Simulation summary

- cubic Be13Lu (Fm-3c, cubic): r²SCAN real part of the relative permittivity at 633 nm 4.3, ε2 at 633 nm 18
- CaPbBi2O8 (P2): HSE06 bulk modulus calculated with the HSE06 hybrid functional 121 GPa, modulus of rigidity from HSE06 48 GPa, HSE06 Young's modulus 126 GPa
- orthorhombic Mg3Rb4H10 (Cmce, orthorhombic), V(Mg), Wyckoff position 4a at (0, 0, 0), chemical potentials set by the host's decomposition phases: r²SCAN with HSE06 band edges formation energy for EF in the middle of the band gap 2.26 eV
- tetragonal MgBaPF (P4/nmm, tetragonal): r²SCAN average on-site IFC (Ba) 88 N/m, average on-site IFC (Mg) 104 N/m, average on-site IFC (P) 107 N/m, average on-site IFC (F) 59 N/m
- monoclinic ZnGaInO4 (P2/m, monoclinic), Li(Zn)–F(i) complex, chemically ordered alloy: PBE0 (remark: Li_Zn–F_i(0) can rearrange into a lower defect; Li_Zn–F_i can rearrange into a lower defect) transition level ε(+/0) measured from the VBM 0.63 eV, transition level ε(0/-) measured from the VBM 1.33 eV
- tetragonal Al5FeY (P4/mmm, tetragonal): r²SCAN mean atomic volume 17.5 Å^3/atom
- monoclinic C9H11N3O4 (P21, monoclinic): r²SCAN+rVV10 enthalpy of formation -0.40 eV/atom
- monoclinic Mg3Ba2F10 (C2/m, monoclinic): r²SCAN+U, scaled to measurement Mn²⁺ emission energy (r2SCAN+U) 1.96 eV
- orthorhombic MoLiSb2O8 (Cmmm, orthorhombic): HSE06 size of the largest magnetic moment inside any molybdenum atomic sphere 0.49 μB
- I4/mmm MoSi2(101) on P63mc AlN(0001)A, fit 2: r²SCAN+rVV10 closest atomic contact across the interface 1.84 Å
- monoclinic PbSrBa2Te4 (P2/m, monoclinic): r²SCAN minimum optical phonon frequency ω_min at the Γ point (imaginary modes negative) 32.17 1/cm, mean high-frequency relative permittivity 6.856, isotropically averaged refractive index n(λ → ∞) 2.619
- cubic V4SbSe8(001) surface (F-43m, cubic), 15.3 Å thin film: PBEsol net magnetic moment μ 0.30 μB per atom
- monoclinic C5H12F5N2P (Cc, monoclinic): r²SCAN+rVV10 E above hull 154 meV/atom, E_coh 4.16 eV/atom, theoretical density 1.80 g/cc
- Au3Bi (P63/mmc): r²SCAN principal component of the electric field gradient at the bismuth site -20.3 ×10²¹ V/m², η of the EFG at Bi 0.00, size of the Bi NMR quadrupolar coupling CQ 207 MHz, highest zero-field quadrupole resonance frequency of the Bi nuclei 34.5 MHz
- tetragonal AgBaTeF (P4/nmm, tetragonal), Te 3d5/2 XPS peak: HSE06 binding energy with respect to the top of the valence band 569.00 eV
- trigonal SiBi4Te7 (P-3m1, trigonal), at 2 GPa: HSE06 calculated minimum vertical band gap 0.713 eV
- monoclinic Zr3Ca2O8 (C2/m, monoclinic): r²SCAN theoretical density 4.30 g/cc, ΔE vs. competing phases 59 meV/atom, E_coh 6.95 eV/atom
- epsilon-TiO: r²SCAN enthalpy of formation -2.80 eV/atom; vs experiment: TiO (phase not stated): formation enthalpy -519.7 kJ/mol (298 K)
- rutile SnO2 (P42/mnm, tetragonal), Zn(Sn)–V(O) complex: PBE0 complex binding energy (energy cost of separating the pair) for Zn(Sn)⁻ + V(O)²⁺ -> (Zn(Sn)-V(O))⁺ 2.06 eV, complex binding energy (energy cost of separating the pair) for Zn(Sn)²⁻ + V(O)²⁺ -> (Zn(Sn)-V(O))⁰ 2.60 eV
- Co3Zn (Pm-3m), double counting: fixed, bands: r2scan, kelvin: 600: r²SCAN+DMFT at 600 K with a fixed double counting, paramagnetic DMFT-calculated electronic gap of the paramagnet 0.0 eV, largest dynamically screened local magnetic moment along a single axis in the paramagnetic phase (DMFT) 0.58 μB, maximum instantaneous local moment along a single axis (DMFT) 1.49 μB
- tetragonal Ni2SrGeP (I4mm, tetragonal): r²SCAN imaginary dielectric function ε2 (interband only) at 0.5 eV 28, imaginary dielectric function ε2 (interband only) at 0.75 eV 22, imaginary dielectric function ε2 (interband only) at 1 eV 14, imaginary dielectric function ε2 (interband only) at 1.25 eV 15, imaginary dielectric function ε2 (interband only) at 1.5 eV 19, imaginary dielectric function ε2 (interband only) at 2 eV 12
- glaserite-type Cr2NaK3O8, p-type carriers: r²SCAN + SOC (remark: The holes are so heavy that they may hop rather than move in bands, which the calculation assumes) Seebeck coefficient α for a doping density of 1e+18/cm³ at room temperature 804 μV K⁻¹, Seebeck coefficient α for a doping density of 1e+19/cm³ at room temperature 605 μV K⁻¹, Seebeck coefficient α for a doping density of 1e+20/cm³ at room temperature 407 μV K⁻¹, Seebeck coefficient α for a doping density of 1e+21/cm³ at room temperature 210 μV K⁻¹
- orthorhombic MgSrBaAs2 (Cmc21, orthorhombic): r²SCAN+rVV10 enthalpy of formation -1.30 eV/atom
- orthorhombic CuYO3 (Pnma, orthorhombic), at T = 300 K: r²SCAN frequency at which the normalised accumulated lattice thermal conductivity for 100 nm crystallites reaches 50% 104 1/cm, frequency at which the normalised accumulated lattice thermal conductivity for 100 nm crystallites reaches 90% 273 1/cm